{"compound": "AgBi4S7 (silver bismuth sulfide)", "space_group": "Cm", "method": "r²SCAN+rVV10", "minimum Ag–S interatomic distance [angstrom]": 2.43, "minimum Bi–S interatomic distance [angstrom]": 2.62}